crystal & space group & functional & result \\
\hline
monoclinic CrLa2O6 & C2/c, monoclinic & HSE06 & ε∞ 4.18; index of refraction 2.04; Δn 0.040; sub-gap reflectivity R 0.118; electronic polarizability 15.7 Å³ per formula unit \\
tetragonal SrS3 & P-42_1m, tetragonal & r2SCAN & ε∞ 5.69; lattice contribution to the permittivity ε_latt 7.51; index of refraction 2.39; Δn 0.146; sub-gap reflectivity R 0.168; electronic polarizability 13.1 Å³ per formula unit \\
In2BiSb & P-4m2 & r2SCAN+rVV10 & G 19.4 GPa; Young's modulus 50.5 GPa; negative ratio of transverse to axial strain 0.30; calculated density 6.42 g/cm3; bulk modulus 41.9 GPa; universal anisotropy 0.65 \\
orthorhombic ZnCu2SiS4 & Pmn2_1, orthorhombic & r2SCAN & calculated energy gap of the non-polar reference 0.69 eV \\